First-principles data

DFT (r2SCAN) predicts that Sr4HfTiGe2O12 (P3221) has an energy of formation of -3.00 eV/atom.